First-principles data

When a neutral Zr-site vacancy (VZr) in calcium zirconium oxide (Ca2Zr7O16) [R-3] (Wyckoff site 18f, x = 0.0, y = 0.37, z = 0.89, Zr-rich chemical potential) is calculated with r2SCAN, the net moment change is 0.0 Bohr magnetons.